Simulation summary

Within r2SCAN+rVV10, melt-quenched amorphous (Ta$_2$O$_5$)$_{0.439}$(MgO)$_{0.561}$ (remark: a learned potential made the glass; this method failed its lab check; its conductivities tend to be low) is found to have a thermal conductivity (Allen-Feldman, 600 K) of 0.926 W/(m·K). Within r2SCAN+rVV10, melt-quenched amorphous In$_2$O$_3$–WO$_3$ (69.5 mol% In$_2$O$_3$, 30.5 mol% WO$_3$) (remark: a learned potential made the glass; this method failed its lab check; its conductivities tend to be low) is found to have a thermal conductivity (Allen-Feldman, 100 K) of 0.418 W/(m·K), a thermal conductivity (Allen-Feldman, 150 K) of 0.542 W/(m·K), a thermal conductivity (Allen-Feldman, 200 K) of 0.627 W/(m·K), a thermal conductivity (Allen-Feldman, 250 K) of 0.686 W/(m·K), a thermal conductivity (Allen-Feldman, 400 K) of 0.778 W/(m·K) and a thermal conductivity (Allen-Feldman, 500 K) of 0.805 W/(m·K). Within r2SCAN+rVV10, melt-quenched amorphous Hf$_{0.41}$Al$_{0.39}$Si$_{0.2}$O$_{0.81}$N$_{0.663}$ (remark: a learned potential made the glass; this method failed its lab check; its conductivities tend to be low) is found to have a thermal conductivity (Allen-Feldman, 600 K) of 1.02 W/(m·K). Within r2SCAN+rVV10, melt-quenched amorphous (Al$_2$O$_3$)$_{0.51}$(B$_2$O$_3$)$_{0.49}$ (remark: a learned potential made the glass; this method failed its lab check; its conductivities tend to be low) is found to have a thermal conductivity (Allen-Feldman, 600 K) of 1.14 W/(m·K).